First-principles data

| Crystal | Space group | Case | Functional | Result |
|---|---|---|---|---|
| YAsSe | Pnma | Y(3d) photoemission peak, reference: yttrium, in space group 194 | r²SCAN | binding energy EB (EF = 0) 156.74 eV; XPS chemical shift 0.94 eV; initial-state BE shift 0.03 eV; final-state part of the XPS binding energy shift 0.91 eV |
| Y2Pt2Sn | C2/c | Pt 4f core level, reference: platinum, in space group 225 | r²SCAN | binding energy EB (EF = 0) 71.99 eV; XPS chemical shift 0.92 eV; initial-state BE shift 0.24 eV; final-state part of the XPS binding energy shift 0.67 eV |
| WRh3 | P63/mmc | Rh(3d) photoemission peak, reference: rhodium, in space group 225 | r²SCAN | binding energy EB (EF = 0) 307.45 eV; XPS chemical shift 0.25 eV; initial-state BE shift 0.14 eV; final-state part of the XPS binding energy shift 0.10 eV |
| cubic perovskite SrRuO3 | - | Sr(3d5/2) photoemission peak | HSE | binding energy EB (EF = 0) 132.11 eV |